orthorhombic V<sub>2</sub>Te<sub>2</sub>O<sub>9</sub> (Fdd2) by DFT (r2SCAN) -> strongest infrared line 637 cm-1, strongest infrared line's intensity 2350 km/mol, total infrared intensity 15246 km/mol, highest polar longitudinal frequency 1009 cm-1